Simulation summary

Task: estimate the r2SCAN+rVV10 result for Rb3La3PuSe8 [No. 166].
Answer: computed smallest valence-to-conduction band separation at the same k-point 0.83 eV

Task: estimate the DFT (r2SCAN) result for MgCdHgSe3 [No. 20] (in the MgCdHgS3 lattice).
Answer: computed min. direct gap 1.776 eV

Q: What does r2SCAN+rVV10 give for C9H15NO7 [Cc]?
A: The electric field gradient (EFG) Vzz at nitrogen nuclei is 8.71 ×10²¹ V/m², the EFG asymmetry parameter η at the N site is 0.19, the unsigned quadrupole coupling constant (QCC) of N is 4.30 MHz and the highest zero-field quadrupole resonance frequency of the N nuclei is 3.43 MHz.

Task: estimate the DFT (r2SCAN) result for Lu2Ge2O7 [No. 12] (remark: without LO-TO splitting).
Answer: top zone-centre optical mode 986 cm-1

Q: What does r2SCAN with the gap of HSE06, with independent particles give for GdI4 [C2/m]?
A: The Im(ñ) of the film at 365 nm is 0.04 and the film refractive index at 365 nm is 2.21.

Q: What does DFT (r2SCAN) give for EuHfRh2 [No. 123]?
A: The average volume per atom is 19.3 Å^3/atom.

Q: What does DFT (r2SCAN) give for CaAuPdGe2 [No. 119]?
A: The lowest Γ-point phonon frequency excluding acoustic modes (imaginary reported as negative) is 31.21 cm-1.

Task: estimate the DFT (r2SCAN) result for Ag2Al2TeS3 [C2].
Answer: elastic stiffness constant C46 -2.8 GPa

Q: What does DFT (r2SCAN) give for the (010) face of orthorhombic CoTe2 (Te termination above Co)?
A: The direction-averaged surface stress (tensile positive) is 1.4 N/m.

Q: What does HSE06+SOC give for hole-type charge carriers in AgBiCr4O14 [No. 79] (remark: The holes are so heavy that they may hop rather than move in bands, which the calculation assumes)?
A: The Seebeck coefficient α for a doping density of 1e+18/cm³ at 600 K is 784 μV/K, the Seebeck coefficient α for a doping density of 1e+19/cm³ at 600 K is 586 μV/K, the Seebeck coefficient α for a doping density of 1e+20/cm³ at 600 K is 387 μV/K and the Seebeck coefficient α for a doping density of 1e+21/cm³ at 600 K is 183 μV/K.

Q: What does r2SCAN+rVV10 give for Cd3Te2Se [No. 9]?
A: The elastic stiffness constant C44 is 12.1 GPa, the elastic stiffness constant C55 is 11.9 GPa, the elastic stiffness constant C66 is 16.2 GPa, the elastic stiffness constant C15 is 5.8 GPa, the elastic stiffness constant C25 is -5.7 GPa and the elastic stiffness constant C35 is -0.1 GPa.

Q: What does r2SCAN+SOC give for the (100) face of Lu2Au2In [No. 127] (11.6 Å thick layer)?
A: The workfunction is 3.70 eV.

Q: What does DFT (r2SCAN) give for KSeF5 [No. 62]?
A: The distance to the convex hull is 0.0 meV/atom, the cohesion energy is 3.36 eV/atom and the density is 3.28 g/cm3.

Task: estimate the DFT (r2SCAN) result for CaMg2As2 [No. 164].
Answer: modulus of rigidity 41 GPa and elastic modulus 98 GPa

Q: What does DFT (r2SCAN) give for BaGa3 [No. 194]?
A: The elastic stiffness constant C11 is 52.4 GPa, the elastic stiffness constant C12 is 35.8 GPa, the elastic stiffness constant C13 is 23.8 GPa, the elastic stiffness constant C33 is 70.0 GPa and the elastic stiffness constant C44 is 18.9 GPa.

Q: What does r2SCAN+rVV10 give for LaAuO3 [P21/m]?
A: The formation energy per atom is -2.10 eV/atom.

Task: estimate the optB88-vdW result for ordered Ga0.8Al0.2Sb [No. 119].
Answer: formation energy per atom -0.18 eV/atom

Q: What does r2SCAN+rVV10 with HSE06 band edges give for titanium trialuminide (001) on a sodium bromide (100) substrate (remark: this method failed a lab check: a barrier's change between two metals on one substrate)?
A: The φBn is 1.87 eV and the φBp is 3.47 eV.

Q: What does r2SCAN+rVV10 give for La3YSe6 [P21/c]?
A: The average volume per atom is 29.5 Å^3/atom.

Task: estimate the hybrid DFT (HSE06) result for KCu2H3P2O8F2 [C2/m].
Answer: highest Cu on-site moment magnitude within atom-centered spheres 0.79 μ_B

Q: What does DD-RSH-CAM give for Mg4TaNbN6 [No. 8] (pressurized to 7.5 GPa)?
A: The computed min. direct gap is 3.364 eV.

Task: estimate the DFT (r2SCAN) result for Ti2O(PO4)2 [No. 2] (temperature: 600 K).
Answer: cubic anharmonic force as a percentage of the harmonic force at classical thermal displacements 19

Q: What does DFT (r2SCAN) give for pseudowollastonite-type BaGeO3 [No. 15]?
A: The mean Ba Bader volume is 25.2 Å3, the mean Ge Bader volume is 8.7 Å3 and the mean O Bader volume is 18.2 Å3.

Task: estimate the DFT (r2SCAN) result for Ni2Pt [Cmcm].
Answer: DOS at EF with SOC 1.20 per eV per atom and spin-orbit-corrected cohesive energy E_coh 4.80 eV/atom